{"formula": "Ba2ThMoO6", "sg": "I4/m", "xc": "r²SCAN", "net moment per formula unit [μB]": 0.00}
{"formula": "CaPO3F", "sg": "P63mc, hexagonal", "xc": "r²SCAN", "net moment [μB/formula unit]": 0.00}
{"formula": "NaBS2", "sg": "R-3c, rhombohedral", "xc": "r²SCAN", "net magnetic moment [μB per formula unit]": 0.00}
{"formula": "Ga2ZnSiN4", "sg": "I-42m, tetragonal", "xc": "HSE06", "magnetic moment [μB per formula unit]": 0.00}